* cesium thallium oxide CsTlO2 (R-3m): DFT-r2SCAN V/N 18.3 A^3/atom
* Cd6S5Se (Pmm2): DFT-r2SCAN directionally averaged hole effective mass (harmonic mean) 0.386 m₀
* Zn2Fe(PO4)2·4H2O (P21/c): r²SCAN+U main component V_zz of the EFG tensor at Zn 2.86 ×10²¹ V/m², zinc electric field gradient (EFG) asymmetry parameter 0.44, abs(C_Q) for Zn 8.43 MHz, max. NQR freq. (Zn) 2.44 MHz, main component V_zz of the EFG tensor at Fe 21.0 ×10²¹ V/m², iron electric field gradient (EFG) asymmetry parameter 0.17
* bismuth manganese oxide BiMnO4 (I4_1md): r²SCAN+U occupation n_2p per O atom 5.0, oxygen 2p band centre (filled states only, Fermi level at zero) -3.71 eV
* potassium copper palladium bromide K3Cu2PdBr9 (P-3m1): r²SCAN+U+rVV10 position of the reflectivity dip 420 nm, reflectivity at the dip 2 %
* mullite-type Al4Bi2O9: DFT-r2SCAN mass per unit volume 6.21 g/cm³, ΔE vs. competing phases -27 meV per atom, cohesive energy 5.63 eV atom⁻¹ [experiment: density = 6220 kg/m³]
* CoCaOS (Cmc2_1), +4.5% [010]/[100] shear strain: SevenNet-l3i5 (machine-learned potential) highest phonon frequency at q = 0 for the cell used in the calculation 414.5 cm^-1, strain energy 2.777 meV per atom, shear stress 1.170 GPa
* ZrPt3Al2 intermetallic (P6_3/mmc): DFT-r2SCAN (remark: metallic, and in good metals electrons carry most of the heat) K/G 2.52, longitudinal elastic wave velocity (v_l) 4.80 km s⁻¹, S-wave velocity V_S 2.45 km s⁻¹, average elastic wave velocity v_m 2.74 km s⁻¹, characteristic Debye temperature Θ 323 K, amorphous limit of the lattice thermal conductivity 0.84 W/mK
* HgO (mercury(II) oxide) (Pm-3m): HSEsol calculated bandgap energy 0.00 eV [experiment: HgO (Pnma): band gap = 2.21 eV (300 K)]
* barium bismuth oxide Ba3Bi4O12 (Im-3m), (100) face, Ba3O4-terminated, with 4 O beneath: DFT-r2SCAN WF 3.62 eV
* (001) orthorhombic-I hafnia surface, O-terminated, with O and Hf beneath, from the bulk band edges: DFT-r2SCAN surface EA 3.53 eV [experiment: HfO2 (phase not stated): surface electron affinity = 2.5 eV]
* Ca(ClO2)2 (Ccce): r²SCAN+rVV10 energy above the convex hull 232 meV per atom, cohesive energy 3.33 eV atom⁻¹, mass per unit volume 2.96 g/cm³ [experiment: Ca(ClO2)2 (phase not stated): density = 2.71 g/cm³ (298 K)]